r2SCAN with HSE06 band edges gives a substitutional Ce impurity at the Ge site in zinc blende GeSi an unpaired-electron count n_unp at a net charge of +1 of 1, an unpaired-electron count n_unp at a net charge of 0 of 2 and an unpaired-electron count n_unp at a net charge of -1 of 1.
r2SCAN+rVV10 with HSE06 band edges predicts that a substitutional C impurity at the As site in SrAs in P-62m, #189 (2e site (0, 0, 0.3)) has an unpaired-electron count n_unp at a net charge of +1 of 2 and an unpaired-electron count n_unp at a net charge of 0 of 1.
r2SCAN with HSE06 band edges gives a substitutional N impurity at the Se site in Ba2B4Se13 in P2_1/c, #14 (4e site (0.09, 0.12, 0.49)) an unpaired-electron count n_unp at a net charge of +1 of 0.00, an unpaired-electron count n_unp at a net charge of 0 of 1 and an unpaired-electron count n_unp at a net charge of -1 of 0.00.
r2SCAN+rVV10 with HSE06 band edges predicts that a substitutional F impurity at the S site in Hf2TiS6 in C2/m, #12 (Wyckoff position 4i (0.37, 0, 0.98)) (remark: further charges may be stable) has an unpaired-electron count n_unp at a net charge of +1 of 0.00 and an unpaired-electron count n_unp at a net charge of 0 of 1.
r2SCAN with HSE06 band edges predicts that Zn vacancy in KZn2(BO3)Cl2 in R32 (remark: further charges may be stable) has an unpaired-electron count n_unp at a net charge of 0 of 0.00, an unpaired-electron count n_unp at a net charge of -1 of 1 and an unpaired-electron count n_unp at a net charge of -2 of 0.00.
r2SCAN with HSE06 band edges predicts that a substitutional Ni impurity at the Ag site in KAgO in I4/mmm, #139 has an unpaired-electron count n_unp at a net charge of +1 of 2 and an unpaired-electron count n_unp at a net charge of 0 of 1.
r2SCAN+rVV10 with HSE06 band edges predicts that a substitutional P impurity at the S site in NbS3 in P2_1/c, #14 (4e site (0.13, 0.07, 0.92)) has an unpaired-electron count n_unp at a net charge of +1 of 0.00, an unpaired-electron count n_unp at a net charge of 0 of 1 and an unpaired-electron count n_unp at a net charge of -1 of 0.00.
r2SCAN with HSE06 band edges gives Li on Zn's site in CaZn(CO3)2 in R-3 (remark: further charges may be stable) an unpaired-electron count n_unp at a net charge of 0 of 1 and an unpaired-electron count n_unp at a net charge of -1 of 0.00.
r2SCAN with HSE06 band edges gives a substitutional Fe impurity at the Cu site in CuAlTeSe in Cc, #9 an unpaired-electron count n_unp at a net charge of +1 of 4 and an unpaired-electron count n_unp at a net charge of 0 of 3.
r2SCAN+rVV10 with HSE06 band edges predicts that a substitutional Si impurity at the Al site in Cu2Al2Te3Se in C2, #5 has an unpaired-electron count n_unp at a net charge of +1 of 0.00, an unpaired-electron count n_unp at a net charge of 0 of 1 and an unpaired-electron count n_unp at a net charge of -1 of 0.00.
r2SCAN+rVV10 with HSE06 band edges predicts that As on the In site in wurtzite InAs (remark: further charges may be stable) has an unpaired-electron count n_unp at a net charge of +2 of 0.00 and an unpaired-electron count n_unp at a net charge of +1 of 1.
r2SCAN with HSE06 band edges gives N on the F site in Sr2BN2F in Pnma, #62 (remark: further charges may be stable) an unpaired-electron count n_unp at a net charge of +3 of 1, an unpaired-electron count n_unp at a net charge of +1 of 1, an unpaired-electron count n_unp at a net charge of 0 of 0.00, an unpaired-electron count n_unp at a net charge of -1 of 1 and an unpaired-electron count n_unp at a net charge of -2 of 0.00.
r2SCAN+rVV10 with HSE06 band edges gives a substitutional Cl impurity at the O site in C8H8O2 in P2_1/c, #14 (4e site (0.11, 0.05, 0.87)) (remark: further charges may be stable) an unpaired-electron count n_unp at a net charge of +1 of 0.00 and an unpaired-electron count n_unp at a net charge of 0 of 1.
r2SCAN with HSE06 band edges gives a Zn vacancy in Zn2SiO4-II (remark: further charges may be stable) an unpaired-electron count n_unp at a net charge of -1 of 1 and an unpaired-electron count n_unp at a net charge of -2 of 0.00.
r2SCAN with HSE06 band edges predicts that an O vacancy in Ge(TeO3)2 in P2_1/c, #14 (4e site (0.19, 0.09, 0.24)) (remark: further charges may be stable) has an unpaired-electron count n_unp at a net charge of +2 of 0.00, an unpaired-electron count n_unp at a net charge of +1 of 1 and an unpaired-electron count n_unp at a net charge of 0 of 0.00.
r2SCAN with HSE06 band edges gives interstitial Sn in olivine-type Mg2SnS4 (remark: further charges may be stable) an unpaired-electron count n_unp at a net charge of +4 of 0.00, an unpaired-electron count n_unp at a net charge of +3 of 1, an unpaired-electron count n_unp at a net charge of +2 of 0.00 and an unpaired-electron count n_unp at a net charge of 0 of 0.00.